Calculated properties

AgGa2Al3 (space group C2/m) by r²SCAN → mean atoms-in-molecules (AIM) basin volume for Ag 20.3 Å3, mean atoms-in-molecules (AIM) basin volume for Ga 19.4 Å3, mean atoms-in-molecules (AIM) basin volume for Al 13.3 Å3
iseite (Mn2Mo3O8) by r2SCAN+U → mean atoms-in-molecules (AIM) basin volume for Mn 10.8 Å3, mean atoms-in-molecules (AIM) basin volume for Mo 10.0 Å3, mean atoms-in-molecules (AIM) basin volume for O 12.3 Å3